crystal & symmetry & case & method & remark & result \\
\hline
PdCu₆Au₁₂ & R3̄, #148 & - & r²SCAN & - & energy above hull 24 meV/atom; cohesive energy 3.64 eV/atom; states at Fermi level 0.29 per eV per atom; unenhanced Sommerfeld coefficient 12.7 mJ/(mol K²); density 15.95 g/cm³; formation energy with spin-orbit coupling -0.049 eV/atom \\
Pr₅Mg₄₁ & I4/m, #87 & - & r²SCAN & - & energy above hull 0.0 meV/atom; states at Fermi level 0.31 per eV per atom; unenhanced Sommerfeld coefficient 34.0 mJ/(mol K²); density 2.52 g/cm³ \\
LaNi₂Al₅ & Immm, #71 & - & r²SCAN & - & vibrational entropy (50 K) 12.8 J/(mol K); vibrational entropy (100 K) 55.2 J/(mol K); vibrational entropy (200 K) 144.8 J/(mol K); vibrational entropy (298 K) 212.0 J/(mol K); vibrational entropy (600 K) 343.2 J/(mol K); vibrational entropy (1000 K) 443.2 J/(mol K) \\
LaY2ScTe4 & P2/m & - & r2SCAN+rVV10 & - & energy above hull 68 meV/atom; cohesive energy 4.92 eV/atom; states at Fermi level 0.66 per eV per atom; unenhanced Sommerfeld coefficient 12.40 mJ/(mol K²); density 6.18 g/cm³; formation energy with spin-orbit coupling -1.514 eV/atom \\
CoMn₂Ni & P4/mmm, #123 & - & PBEsol+DMFT & not the ground state & electronic heat capacity coefficient γ 49.68 mJ/(mol K²) \\
LaV₆Sn₆ & P6/mmm, #191 & - & r²SCAN & - & energy above hull 24 meV/atom; cohesive energy 4.23 eV/atom; states at Fermi level 0.53 per eV per atom; unenhanced Sommerfeld coefficient 16.4 mJ/(mol K²); density 7.38 g/cm³; formation energy with spin-orbit coupling -0.266 eV/atom \\
Ti₃MnFe₂ & P4/mmm, #123 & at 8 GPa & PBEsol+DMFT & - & electronic heat capacity coefficient γ 19.764 mJ/(mol K²) \\
Sr₂Ag₃Au₂ & C2/m, #12 & - & r²SCAN & - & energy above hull 37 meV/atom; cohesive energy 3.18 eV/atom; states at Fermi level 0.31 per eV per atom; unenhanced Sommerfeld coefficient 5.18 mJ/(mol K²); density 8.90 g/cm³; formation energy with spin-orbit coupling -0.453 eV/atom \\
Mg3PdZn2 & P4/mmm & - & r²SCAN & - & energy above hull 54 meV/atom; cohesive energy 2.34 eV/atom; states at Fermi level 0.26 per eV per atom; unenhanced Sommerfeld coefficient 3.66 mJ/(mol K²); density 5.13 g/cm³ \\
Ca₇SnMo₈O₃₂ & I4̄, #82 & element: Sn & r2SCAN, harmonic & - & ratio of the lowest phonon gap's upper edge to its lower (1 if there is no gap) by r2SCAN 1.73; zero-point energy by r2SCAN 68.5 meV per atom; vibrational entropy at 298 K by r2SCAN 1013 J/(mol K); mean frequency of Sn's vibrations by r2SCAN 77 cm⁻¹; mean force constant of Sn by r2SCAN 71 N/m; root-mean-square displacement of Sn along one axis at 0 K by r2SCAN 0.0489 Å \\
Y₂ScZrP₄ & P2/m, #10 & - & r²SCAN & - & energy above hull 8 meV/atom; cohesive energy 5.68 eV/atom; states at Fermi level 0.20 per eV per atom; unenhanced Sommerfeld coefficient 3.84 mJ/(mol K²); density 4.42 g/cm³ \\
HgSnBi2 & R-3m & - & r2SCAN+rVV10 & - & energy above hull 100 meV/atom; cohesive energy 2.23 eV/atom; states at Fermi level 0.55 per eV per atom; unenhanced Sommerfeld coefficient 5.16 mJ/(mol K²); density 10.31 g/cm³; formation energy with spin-orbit coupling 0.062 eV/atom \\